First-principles data

orthorhombic Sc$_{2}$Ga$_{3}$ intermetallic [Fdd2]
functional: DFT-r2SCAN
total magnetic moment: 0.00 μB per formula unit